DFT results

SmPt4In (space group F-43m) / r²SCAN / G: 56.8 GPa / modulus of elasticity: 154 GPa / Poisson ratio (ν): 0.35 / density: 15.7 g/cm^3 / bulk modulus B: 174 GPa / universal anisotropy index (5G_V/G$_{R}$ + K$_{V}$/K$_{R}$ − 6): 0.39
AcBr$_{3}$ (space group P6$_{3}$/m) / r2SCAN+rVV10 / G: 15.3 GPa / modulus of elasticity: 39.3 GPa / Poisson ratio (ν): 0.28 / density: 5.82 g/cm^3 / bulk modulus B: 28.7 GPa / universal anisotropy index (5G_V/G$_{R}$ + K$_{V}$/K$_{R}$ − 6): 0.80 [lab value: density = 5.85 g/cm³ (298 K)]
Y$_{2}$ZrZn$_{6}$ (space group P6/mmm) / r²SCAN / G: 55.7 GPa / modulus of elasticity: 137 GPa / Poisson ratio (ν): 0.23 / density: 6.48 g/cm^3 / bulk modulus B: 83.7 GPa / universal anisotropy index (5G_V/G$_{R}$ + K$_{V}$/K$_{R}$ − 6): 0.35
RbBrCl2 (space group R-3m) / r2SCAN+rVV10 / G: 8.3 GPa / modulus of elasticity: 21.5 GPa / Poisson ratio (ν): 0.29 / density: 3.36 g/cm^3 / bulk modulus B: 17.2 GPa / universal anisotropy index (5G_V/G$_{R}$ + K$_{V}$/K$_{R}$ − 6): 2.8
Bi$_{2}$O$_{2}$Te (space group I4/mmm) / r2SCAN+rVV10 / G: 39 GPa / modulus of elasticity: 102 GPa
La3Pd4 (space group R-3) / r²SCAN / G: 16.4 GPa / modulus of elasticity: 45.9 GPa / Poisson ratio (ν): 0.40 / density: 8.50 g/cm^3 / bulk modulus B: 76.8 GPa / universal anisotropy index (5G_V/G$_{R}$ + K$_{V}$/K$_{R}$ − 6): 0.48
Ca$_{2}$PtAu$_{3}$Al$_{4}$ (space group P$\bar{4}$m2) / r²SCAN / G: 24.9 GPa / modulus of elasticity: 68.4 GPa / Poisson ratio (ν): 0.38 / density: 8.19 g/cm^3 / bulk modulus B: 89.9 GPa / universal anisotropy index (5G_V/G$_{R}$ + K$_{V}$/K$_{R}$ − 6): 0.95
AlTeI (space group P2$_{1}$/c) / r2SCAN+rVV10 / G: 10 GPa / modulus of elasticity: 25 GPa
Ga (space group Cmcm) / r²SCAN / G: 19.9 GPa / modulus of elasticity: 53.9 GPa / Poisson ratio (ν): 0.36 / density: 6.38 g/cm^3 / bulk modulus B: 61.7 GPa / universal anisotropy index (5G_V/G$_{R}$ + K$_{V}$/K$_{R}$ − 6): 3.9 [lab value: Ga (Cmce): bulk modulus = 56.9 GPa (300 K); Ga (orthorhombic, Cmce): density = 5.907 g/cm³ (293 K); Ga (phase not stated): Young's modulus = 92.6 GPa (90 K); Ga (pseudotetragonal, Cmce): shear modulus = 37.5 GPa (273 K), Poisson's ratio = 0.235 (273 K)]
Fe$_{3}$Co$_{4}$Al (space group P4/mmm) / r²SCAN / G: 122 GPa / modulus of elasticity: 305 GPa
YMgCu$_{4}$ (space group F$\bar{4}$3m) / r²SCAN / G: 49.2 GPa / modulus of elasticity: 127 GPa / Poisson ratio (ν): 0.29 / density: 6.62 g/cm^3 / bulk modulus B: 103 GPa / universal anisotropy index (5G_V/G$_{R}$ + K$_{V}$/K$_{R}$ − 6): 0.16
Bi$_{2}$MnSe$_{4}$ (space group C2/m) / r2SCAN+rVV10 / G: 20.7 GPa / modulus of elasticity: 54.5 GPa / Poisson ratio (ν): 0.31 / density: 7.00 g/cm^3 / bulk modulus B: 48.3 GPa / universal anisotropy index (5G_V/G$_{R}$ + K$_{V}$/K$_{R}$ − 6): 1.4
Ti$_{5}$Ru$_{4}$Al (space group P4/mmm) / r²SCAN / G: 100 GPa / modulus of elasticity: 257 GPa / Poisson ratio (ν): 0.28 / density: 7.58 g/cm^3 / bulk modulus B: 196 GPa / universal anisotropy index (5G_V/G$_{R}$ + K$_{V}$/K$_{R}$ − 6): 0.17
LaPrSn$_{6}$ (space group Amm2) / r²SCAN / G: 36 GPa / modulus of elasticity: 89 GPa
Zn$_{11}$P$_{6}$S$_{2}$ (space group I$\bar{4}$3m) / r2SCAN+rVV10 / G: 40 GPa / modulus of elasticity: 103 GPa
IrVO$_{5}$ (space group C2/c) / r²SCAN / G: 46.5 GPa / modulus of elasticity: 113 GPa / Poisson ratio (ν): 0.21 / density: 5.85 g/cm^3 / bulk modulus B: 34.6 GPa / universal anisotropy index (5G_V/G$_{R}$ + K$_{V}$/K$_{R}$ − 6): 6.3